Q: What does PBEsol+DMFT give for the (11-20) nickel(II) telluride surface (NiTe) in R3m (5.2 Å thin film)?
A: The electronic specific heat coefficient is 5.046 mJ/(mol K²).

Task: estimate the PBEsol+DMFT result for V2Ni3Pd3 in Fmmm.
Answer: electronic specific heat coefficient 119.68 mJ/(mol K²)

Q: What does PBEsol+DMFT give for Hf7CrZn4N4 in Cm?
A: The electronic specific heat coefficient is 38.58 mJ/(mol K²).

Q: What does PBEsol+DMFT give for Ti3AlIr4Co16 in P-43m?
A: The electronic specific heat coefficient is 385.7 mJ/(mol K²).

Task: estimate the PBEsol+DMFT result for BaNi2Si in P63/mmc.
Answer: electronic specific heat coefficient 8.988 mJ/(mol K²)

Q: What does PBEsol+DMFT give for NiRu3Co2 in Amm2?
A: The electronic specific heat coefficient is 36.348 mJ/(mol K²).

Q: What does PBEsol+DMFT give for PdNi3Ge2 in P4mm?
A: The electronic specific heat coefficient is 2.766 mJ/(mol K²).

Task: estimate the PBEsol+DMFT result for NdFe2Si2 in I4/mmm.
Answer: electronic specific heat coefficient 11.255 mJ/(mol K²)

Q: What does PBEsol+DMFT give for the (110) CoGaGe surface in F-43m (5.9 Å thin film)?
A: The electronic specific heat coefficient is 6.174 mJ/(mol K²).

Task: estimate the PBEsol+DMFT result for Sr2NbO4 in I4/mmm.
Answer: electronic specific heat coefficient 12.810 mJ/(mol K²)

Q: What does PBEsol+DMFT give for TiAu2Al in P4/mmm?
A: The electronic specific heat coefficient is 12.240 mJ/(mol K²).

Task: estimate the PBEsol+DMFT result for Sc2Co2GeSi in P4mm.
Answer: electronic specific heat coefficient 10.578 mJ/(mol K²)

Task: estimate the PBEsol+DMFT result for the (110) ZrRuFeSn surface in F-43m (6.7 Å thin film).
Answer: electronic specific heat coefficient 36.032 mJ/(mol K²)

Q: What does PBEsol+DMFT give for TiW3 in Fm-3m?
A: The electronic specific heat coefficient is 7.956 mJ/(mol K²).

Q: What does PBEsol+DMFT give for Zr3Fe2Rh in P4/mmm?
A: The electronic specific heat coefficient is 28.260 mJ/(mol K²).

Task: estimate the PBEsol+DMFT result for Nb2Co7 in C2/m (under an applied pressure of 10 GPa).
Answer: electronic specific heat coefficient 51.075 mJ/(mol K²)

Task: estimate the PBEsol+DMFT result for TiVNi2Si4 in P4/mmm.
Answer: electronic specific heat coefficient 23.208 mJ/(mol K²)

Q: What does PBEsol+DMFT give for ZrTiTa2Si2 in P4mm?
A: The electronic specific heat coefficient is 7.458 mJ/(mol K²).

Q: What does PBEsol+DMFT give for MgTaCo4Ga2 in P4/mmm?
A: The electronic specific heat coefficient is 33.936 mJ/(mol K²).

Task: estimate the PBEsol+DMFT result for IrCo2Al4 in Cmmm.
Answer: electronic specific heat coefficient 8.456 mJ/(mol K²)

Q: What does PBEsol+DMFT give for Hf2NbGa in P4/mmm?
A: The electronic specific heat coefficient is 9.736 mJ/(mol K²).

Q: What does PBEsol+DMFT give for PdAu5 in Cmmm?
A: The electronic specific heat coefficient is 4.536 mJ/(mol K²).

Task: estimate the PBEsol+DMFT result for Ti2NbTe4 in C2/m (+2.25% biaxial strain in the (001) plane, other dimensions held).
Answer: electronic specific heat coefficient 38.542 mJ/(mol K²)

Task: estimate the PBEsol+DMFT result for the (100) HfNbAu surface in P4/nmm (5.1 Å thin film).
Answer: electronic specific heat coefficient 8.979 mJ/(mol K²)